Calculated properties

Formula	Space group	Functional	Remark	Result
Cu12Sb3AsS16	Amm2	DFT-r2SCAN	-	stiffness matrix element C44 43.1 GPa; stiffness matrix element C55 43.2 GPa; stiffness matrix element C66 19.5 GPa
calcium yttrium molybdenum oxide (Ca2YMoO6)	C2/m	r²SCAN+U	-	stiffness matrix element C44 85.4 GPa; stiffness matrix element C55 80.9 GPa; stiffness matrix element C66 42.6 GPa; stiffness matrix element C15 11.9 GPa; stiffness matrix element C25 -19.2 GPa; stiffness matrix element C35 -23.2 GPa
Ti6RhGa5	Immm	DFT-r2SCAN	-	stiffness matrix element C44 96.3 GPa; stiffness matrix element C55 69.7 GPa; stiffness matrix element C66 106 GPa
intermetallic In3Ga2Bi2	C2/m	r²SCAN+rVV10	-	stiffness matrix element C11 66.7 GPa; stiffness matrix element C12 36.9 GPa; stiffness matrix element C13 34.4 GPa; stiffness matrix element C22 47.8 GPa; stiffness matrix element C23 31.6 GPa; stiffness matrix element C33 51.0 GPa
Chevrel-phase Mo6S8Sm	-	DFT-r2SCAN	-	stiffness matrix element C15 2.5 GPa
Na2PdP2O7	C2/c	DFT-r2SCAN	-	stiffness matrix element C44 40.4 GPa; stiffness matrix element C55 25.9 GPa; stiffness matrix element C66 24.8 GPa; stiffness matrix element C15 10.2 GPa; stiffness matrix element C25 -2.0 GPa; stiffness matrix element C35 26.9 GPa
MnTi(PO4)2	P21/m	r²SCAN+U	-	stiffness matrix element C46 -3.9 GPa
C12H12Na2O14Rb2	P-1	r²SCAN+rVV10	-	stiffness matrix element C11 47.6 GPa; stiffness matrix element C12 24.5 GPa; stiffness matrix element C13 16.7 GPa; stiffness matrix element C22 46.8 GPa; stiffness matrix element C23 13.7 GPa; stiffness matrix element C33 42.4 GPa
barium neodymium platinum oxide (BaNd2PtO5)	P4/mbm	DFT-r2SCAN	-	stiffness matrix element C11 205 GPa; stiffness matrix element C12 107 GPa; stiffness matrix element C13 88.4 GPa; stiffness matrix element C33 253 GPa; stiffness matrix element C44 47.2 GPa; stiffness matrix element C66 75.6 GPa
C7H8Cl3N4ORe	P-1	r²SCAN+rVV10	-	stiffness matrix element C44 10.8 GPa; stiffness matrix element C55 5.0 GPa; stiffness matrix element C66 4.3 GPa; stiffness matrix element C14 1.8 GPa; stiffness matrix element C15 0.6 GPa; stiffness matrix element C16 -1.8 GPa
Sc4Mg3Co2	P2/m	DFT-r2SCAN	-	stiffness matrix element C46 -6.0 GPa
Cd4Te3Se	P-43m	r²SCAN+rVV10 and r²SCAN	-	stiffness matrix element C11 55.9 GPa; stiffness matrix element C12 40.0 GPa; stiffness matrix element C44 19.5 GPa
FeI3O9	P63	DFT-r2SCAN	-	stiffness matrix element C11 73.1 GPa; stiffness matrix element C12 23.7 GPa; stiffness matrix element C13 26.5 GPa; stiffness matrix element C33 31.8 GPa; stiffness matrix element C44 20.9 GPa
intermetallic ErPdAl	Pnma	DFT-r2SCAN	-	stiffness matrix element C44 66.1 GPa; stiffness matrix element C55 21.7 GPa; stiffness matrix element C66 34.1 GPa
ScTiGe	P4/nmm	DFT-r2SCAN	-	stiffness matrix element C11 156 GPa; stiffness matrix element C12 95.3 GPa; stiffness matrix element C13 53.0 GPa; stiffness matrix element C33 222 GPa; stiffness matrix element C44 69.2 GPa; stiffness matrix element C66 98.6 GPa
NiP	Pbca	DFT-r2SCAN	-	stiffness matrix element C11 282 GPa; stiffness matrix element C12 99.9 GPa; stiffness matrix element C13 87.1 GPa; stiffness matrix element C22 273 GPa; stiffness matrix element C23 135 GPa; stiffness matrix element C33 275 GPa
strontium palladium sulfide (SrPd2S3)	P41212	DFT-r2SCAN	elastically unstable	stiffness matrix element C11 38.4 GPa; stiffness matrix element C12 60.0 GPa; stiffness matrix element C13 51.7 GPa; stiffness matrix element C33 137 GPa; stiffness matrix element C44 7.8 GPa; stiffness matrix element C66 3.9 GPa
potassium manganese selenide (K6MnSe4)	P63mc	r²SCAN+rVV10	-	stiffness matrix element C11 40.4 GPa; stiffness matrix element C12 17.4 GPa; stiffness matrix element C13 15.8 GPa; stiffness matrix element C33 27.4 GPa; stiffness matrix element C44 11.5 GPa
scandium aluminum oxide (Sc3AlO)	Pm-3m	DFT-r2SCAN	-	stiffness matrix element C11 195 GPa; stiffness matrix element C12 66.8 GPa; stiffness matrix element C44 75.1 GPa
dysprosium phosphide (DyP5)	P21/m	DFT-r2SCAN	-	stiffness matrix element C44 40.8 GPa; stiffness matrix element C55 44.9 GPa; stiffness matrix element C66 45.2 GPa; stiffness matrix element C15 -16.8 GPa; stiffness matrix element C25 0.5 GPa; stiffness matrix element C35 -14.0 GPa
La2B5	C2/c	DFT-r2SCAN	-	stiffness matrix element C46 -39.0 GPa
calcium gold fluoride (CaAuF5)	P-1	DFT-r2SCAN	-	stiffness matrix element C24 -6.0 GPa; stiffness matrix element C25 1.0 GPa; stiffness matrix element C26 0.1 GPa; stiffness matrix element C34 1.3 GPa; stiffness matrix element C35 -10.9 GPa; stiffness matrix element C36 -0.9 GPa
intermetallic PdPt2Zn	Cmmm	DFT-r2SCAN	-	stiffness matrix element C11 328 GPa; stiffness matrix element C12 187 GPa; stiffness matrix element C13 145 GPa; stiffness matrix element C22 264 GPa; stiffness matrix element C23 189 GPa; stiffness matrix element C33 309 GPa
Ca2N2O11Ti6	Cm	DFT-r2SCAN	-	stiffness matrix element C44 70.5 GPa; stiffness matrix element C55 43.9 GPa; stiffness matrix element C66 42.5 GPa; stiffness matrix element C15 3.6 GPa; stiffness matrix element C25 5.5 GPa; stiffness matrix element C35 16.0 GPa